DFT results

Calculations on Mn3FeB2C2 [Pm] with r2SCAN+rVV10 (remark: doubtful: the cell and its end members may not have kept one structure) yield an energy of mixing from Mn3FeB4 and Mn3FeC4 in the Pm structure of 40.83 meV/atom.